According to DFT (PBE), trigonal Cl7 Ra1 Ta1 (P312) has a crystal density of 3.08 g/cm^3 and a cohesive energy of 3.90 eV per atom. At the DFT (r2SCAN) level, cubic Pd2 Sn1 Zr1 (Fm-3m) shows a crystal density of 9.80 g/cm^3, a cohesive energy of 5.04 eV per atom and a DOS at the Fermi level of 0.408 per eV per atom. Experimentally, Nb1 S2 Sn1 (P63/mmc) has a density of 5.51 g/cm³ (X-ray density, X-ray powder diffraction). According to DFT (r2SCAN), hexagonal Nb1 S2 Sn1 (P63/mmc) has a crystal density of 5.43 g/cm^3 and a DOS at the Fermi level of 0.29 per eV per atom. According to DFT (r2SCAN), tetragonal Mn1 Sb2 Sr1 (P4/nmm) has a crystal density of 5.63 g/cm^3, a signed distance to the hull of all other phases (positive above) of -32 meV per atom, a cohesive energy of 3.29 eV per atom and a DOS at the Fermi level of 0.16 per eV per atom. According to r2SCAN+rVV10, double perovskite Cs2BiCuCl6 has a crystal density of 4.43 g/cm^3, a signed distance to the hull of all other phases (positive above) of 2 meV per atom and a cohesive energy of 3.24 eV per atom. According to DFT (PBE), trigonal Fe1 H6 Mn1 Na2 (P-3m1) has a crystal density of 2.39 g/cm^3 and a cohesive energy of 2.56 eV per atom. According to r2SCAN+rVV10, monoclinic Bi1 In1 Te3 (C2/m) has a crystal density of 7.07 g/cm^3, a signed distance to the hull of all other phases (positive above) of 33 meV per atom, a cohesive energy of 2.85 eV per atom and a DOS at the Fermi level of 0.15 per eV per atom. According to DFT (r2SCAN), hexagonal Be2 C2 Sc1 Zr1 (P-6m2) has a crystal density of 4.78 g/cm^3, a signed distance to the hull of all other phases (positive above) of 22 meV per atom, a cohesive energy of 6.03 eV per atom and a DOS at the Fermi level of 0.28 per eV per atom.